Simulation summary

## NaAuCl2 (sodium gold chloride) in No. 140
r2SCAN meta-GGA results
total spin moment: 0.00 μB/formula unit

## Ti6AgCd intermetallic in No. 200
r2SCAN meta-GGA results
total spin moment: 0.00 μB/formula unit

## As1 Ba3 O4 Ru1 Sc1 in No. 129
r2SCAN+rVV10 results
total spin moment: 0.00 μB/formula unit

## N1 Si1 V2 in No. 123
TPSS results
remark: not the ground state
total spin moment: 0.64 μB/formula unit

## Zr5Sn2C3 (zirconium tin carbide) in No. 166
DFT (PBEsol) results
total spin moment: 0.00 μB/formula unit

## CuAu7 intermetallic in No. 139
r2SCAN meta-GGA results
total spin moment: 0.00 μB/formula unit

## MnFeO2 (manganese iron oxide) in No. 115
r2SCAN+U results
total spin moment: 1.0 μB/formula unit

## AlB2-type U2Ti
r2SCAN meta-GGA results
total spin moment: 0.00 μB/formula unit

## CaHg2In in Fm-3m
r2SCAN+rVV10 results
total spin moment: 0.00 μB/formula unit

## NbMnH7 (niobium manganese hydride) in No. 15
r2SCAN meta-GGA results
total spin moment: 0.00 μB/formula unit

## CaY2C (calcium yttrium carbide) in No. 166
r2SCAN meta-GGA results
total spin moment: 0.00 μB/formula unit

## WFeRuZn in F-43m
r2SCAN meta-GGA results
total spin moment: 0.00 μB/formula unit

## gallium vanadate in No. 161
r2SCAN meta-GGA results
total spin moment: 0.00 μB/formula unit

## Zr4N5 in C2/m
r2SCAN meta-GGA results
total spin moment: 0.00 μB/formula unit

## Al6 As4 Se4 Zn1 in No. 6
r2SCAN+rVV10 results
total spin moment: 0.00 μB/formula unit

## Ni3Zr4S8 in P3m1
r2SCAN meta-GGA results
total spin moment: 0.00 μB/formula unit

## LaRhSi (lanthanum rhodium silicide) in No. 198
r2SCAN meta-GGA results
total spin moment: 0.00 μB/formula unit

## Cu2AuBeZn intermetallic in No. 107
r2SCAN meta-GGA results
total spin moment: 0.00 μB/formula unit

## CrRh4NiAl2 intermetallic in No. 123
DFT (PBEsol) results
remark: another spin order may be lower
total spin moment: 3.54 μB/formula unit

## Rb3K2Au4Cl (rubidium potassium gold chloride) in No. 166
r2SCAN meta-GGA results
total spin moment: 0.00 μB/formula unit

## FeAl2O4 in Fd-3m
r2SCAN+rVV10 results
remark: in its own antiferromagnetic order
total spin moment: 0.00 μB/formula unit

## ZrFe3Co8Al4 intermetallic in No. 221
r2SCAN meta-GGA results
total spin moment: 16.0 μB/formula unit

## Fe2 Ga2 O9 Sb2 in No. 55
PBE+U results
total spin moment: 0.00 μB/formula unit

## Ca2DyPd3 in Cmmm
r2SCAN meta-GGA results
remark: 4f moments left out
total spin moment: 0.00 μB/formula unit

## magnesium dihydroxide in No. 8
vdW-DF-cx results
total spin moment: 0.00 μB/formula unit

## Cl2 In2 S4 Zr1 in No. 12
r2SCAN+rVV10 results
total spin moment: 0.00 μB/formula unit

## Pb2ZrRuO6 (lead zirconium ruthenium oxide) in No. 160
DFT (PBEsol) results
remark: another spin order may be lower
total spin moment: 2.00 μB/formula unit

## CsMgH3 (cesium magnesium hydride) in No. 194
r2SCAN meta-GGA results
total spin moment: 0.00 μB/formula unit

## CsMnFeCl6 (cesium manganese iron chloride) in No. 162
SOGGA results
remark: another spin order may be lower
total spin moment: 9.09 μB/formula unit

## zinc-blende gallium(III) phosphide in No. 216
r2SCAN meta-GGA results
total spin moment: 0.00 μB/formula unit

## Mg5Zn3WSi3O17 in P1
r2SCAN meta-GGA results
total spin moment: 0.00 μB/formula unit

## Y6Co2Cu intermetallic in No. 71
r2SCAN meta-GGA results
total spin moment: 0.00 μB/formula unit